Computed values

Compound; Symmetry; System; Functional; Remark; Result
tetragonal RuSnFeO6; P42nm, no. 102; (100)-oriented surface, terminated by 3 O, with FeSnRu beneath; r²SCAN; -; E_vac − EF 6.50 eV
orthorhombic NbAu3Te2Se2; Cmm2, no. 35; -; r²SCAN+rVV10 and r²SCAN; -; "Fröhlich α (electrons) 0.161; conduction-band polaron binding energy 2.3 meV; electron effective mass including polaronic renormalisation 0.42 m₀; hole Fröhlich coupling constant 0.151; E_bind of the hole polaron 2.1 meV; effective mass of the hole polaron 0.33 m₀"
rhombohedral AlScPAs; R3m, no. 160; biaxially strained by +1% in the (11-20) plane; GGA-PBEsol; -; "wavenumber of the lowest-lying optical phonon at the Brillouin zone centre (negative if imaginary) 21.97 cm-1; average ε∞ 9.394; directionally averaged long-wavelength refractive index 3.065"
monoclinic C14H8O4; P21/c, no. 14; -; r²SCAN+rVV10; -; "average net Bader charge per C atom 0.21 e; average net Bader charge per H atom 0.23 e; average net Bader charge per O atom -1.20 e"
hexagonal FeZr6Sb2; P-62m, no. 189; neutral missing iron atom (VFe), Fe-rich regime; r²SCAN; -; E_form 0.95 eV
monoclinic CaHPO3·H2O; P21/c, no. 14; -; r²SCAN+rVV10; -; "F_vib(50 K) 154 meV atom⁻¹; F_vib(100 K) 153 meV atom⁻¹; F_vib(200 K) 146 meV atom⁻¹; F_vib(298 K) 134 meV atom⁻¹; F_vib(600 K) 70 meV atom⁻¹; F_vib(1000 K) -59 meV atom⁻¹"
hexagonal PbCuGd; P63/mmc, no. 194; Gd-155 Mossbauer data; r²SCAN; -; "Gd isomer shift relative to the SmPd3 source 0.55 mm/s; eQV_zz(Gd) -1.28 mm/s; zz component of the Gd electric-field-gradient tensor in its principal axis system -2.90 ×10²¹ V/m²; quadrupole asymmetry parameter for gadolinium 0.07"
rhombohedral Zn4PbSe2Te3; R3m, no. 160; -; TASK; -; conduction-band effective mass 0.84 m₀
monoclinic BiIn4Ag; Pm, no. 6; substitutional lead impurity at the indium site (PbIn) (site 3 of 4), Pb doping level: 12.5%; GGA-PBEsol; doubtful: the cells may differ in a second way, such as a distortion that only some of them made, so their differences needn't come from the stated change; "lattice parameter along the a axis 6.719 Å; length of lattice vector b 3.458 Å; c lattice constant 6.638 Å; average distance from the dopant site to its 12 nearest neighbors 3.488 Å; relative variation of the volume per atom 1.601 %"
Hf5Cu3; P4/mmm; neutral Hf vacancy (site 3 of 3), 32-atom cell; N12; -; electronic DOS in a window of about ±0.4 eV centered on the Fermi energy 0.926 states/eV per atom
tetragonal NbZr2HfN; P4/mmm, no. 123; -; r²SCAN; -; "2p-projected electron count per N site in the occupied bands 4.1; centre of gravity of the occupied N 2p states with respect to the Fermi energy -4.82 eV"
ZrO2; -; Sn migration by the vacancy mechanism, monoclinic, on Zr's site, paired with a vacancy of Zr, charge -4; RPA+ on r²SCAN's orbitals; this method missed its lab check; barrier height for migration in the [0 0 1] direction 2.34 eV
monoclinic SnGaAu4; C2/m, no. 12; -; r²SCAN; -; "mean atoms-in-molecules (AIM) basin volume for Au 20.6 Å³; mean atoms-in-molecules (AIM) basin volume for Ga 13.4 Å³; mean atoms-in-molecules (AIM) basin volume for Sn 17.8 Å³"
trigonal InCdKCl6; P312, no. 149; -; GGA-PBEsol; -; incompressibility 17 GPa
monoclinic C24H26Cl14N4Si; C2/m, no. 12; -; r²SCAN+rVV10; -; "zz component of the Si electric-field-gradient tensor in its principal axis system -12.5 ×10²¹ V/m²; quadrupole asymmetry parameter for silicon 0.02"
Co-terminated FeSi-type CoSi(111) with a Cu(111) overlayer; -; -; r²SCAN+rVV10; -; "work of interfacial separation per unit area 3.01 J/m2; work of adhesion Wad (at most 2γ_metal) 3.01 J/m2; contact angle 52 deg; interfacial spacing d 1.61 Å"